DFT results

Formula; Symmetry; Method; mh* along the heaviest direction [m_0]; Separation ΔE between the top valence band and the next lower band at the hole band edge [eV]; Smallest vertical gap to the next band up among states near the conduction band edge [eV]; Minimum energy spacing between the highest and second-highest valence bands near the band edge [eV]; Magnitude of the exchange splitting of the conduction band edge [eV]; Magnitude of the exchange splitting of the valence band edge [eV]
BaSe2; C2/c; r2SCAN+rVV10; 7.93; 0.23; 0.16; 0.18; 0.00; 0.00